{"formula": "Br4 Gd1 H2 Sc1", "sg": "#187", "xc": "r2SCAN+rVV10", "mean Gd Bader volume [Å^3]": 15.2, "mean Sc Bader volume [Å^3]": 10.4, "mean H Bader volume [Å^3]": 7.0, "mean Br Bader volume [Å^3]": 32.0}
{"formula": "T′-praseodymium cuprate", "xc": "HSE", "remark": "4f levels left out", "computed band gap [eV]": 2.3}
{"formula": "F5 Pd2 Rb1", "sg": "#74", "xc": "r²SCAN", "4p-projected electron count per Rb site in the occupied bands": 6.0, "mean energy of the filled rubidium 4p states measured from the valence band edge [eV]": -9.84, "4d-projected electron count per Pd site in the occupied bands": 8.4, "mean energy of the filled palladium 4d states measured from the valence band edge [eV]": -2.49, "2p-projected electron count per F site in the occupied bands": 5.6, "mean energy of the filled fluorine 2p states measured from the valence band edge [eV]": -4.99}
{"formula": "Sr2Bi2O2S3", "sg": "C2/m", "case": "La on Sr's site, in the growth that favours it most", "xc": "r2SCAN with HSE06 band edges", "formation energy with the Fermi level at midgap [eV]": 0.18}
{"formula": "nickel stannate", "sg": "#148", "case": "-1.5% uniaxial strain along [11-20]", "xc": "PET-OMat-S (machine-learned potential)", "lowest ω_opt(Γ) (< 0 if imaginary) [cm^-1]": 137.9}
{"formula": "zinc succinate", "sg": "#15", "case": "negative charge carriers (e⁻)", "xc": "r2SCAN + SOC", "S at carrier concentration 1e+18 cm⁻³ and T = 300 K [uV/K]": -729, "S at carrier concentration 1e+19 cm⁻³ and T = 300 K [uV/K]": -531, "S at carrier concentration 1e+20 cm⁻³ and T = 300 K [uV/K]": -334, "S at carrier concentration 1e+21 cm⁻³ and T = 300 K [uV/K]": -150}
{"formula": "Rb2Te2Se3", "sg": "C2/m", "xc": "r2SCAN+rVV10", "mean Rb Bader volume [Å^3]": 29.7, "mean Te Bader volume [Å^3]": 35.8, "mean Se Bader volume [Å^3]": 39.9}
{"formula": "LaFeO3 (110) on top of TiO2 (101) [P4_2/mnm]", "xc": "r2SCAN+rVV10 with HSE06 band edges", "band offset VBM(LaFeO3) − VBM(TiO2) [eV]": 0.211, "band offset CBM(LaFeO3) − CBM(TiO2) [eV]": 0.494}
{"formula": "ZrVxMn1−xP (x = 0.5)", "sg": "#62", "case": "disordered solid solution", "xc": "r²SCAN", "ΔH_mix [meV atom⁻¹]": 23.3, "regular-solution interaction parameter [eV per shared site]": 0.279, "spin magnetisation per atom [μB/atom]": 0.40, "density [g/cc]": 6.37, "excess volume over the linear Vegard interpolation between end members [%]": 1.2}
{"formula": "Fe1 Hf1 Mn1 Ta1", "sg": "#216", "xc": "r²SCAN", "unscreened plasma frequency [eV]": 3.03, "RMS Fermi velocity [×10⁵ m/s]": 4.92, "product of resistivity and mean free path [×10⁻¹⁶ Ω m²]": 28.3}
{"formula": "ScMnFeGe2", "sg": "I-4m2", "xc": "HSE", "computed band gap [eV]": 0.0}
{"formula": "Sc6Ru7Al16", "sg": "Fm-3m", "xc": "r²SCAN", "Fermi-level DOS projected onto Sc 3d orbitals (per eV per Sc atom)": 0.90, "Fermi-level DOS projected onto Ru 4d orbitals (per eV per Ru atom)": 0.64, "Fermi-level DOS projected onto Al 3p orbitals (per eV per Al atom)": 0.36}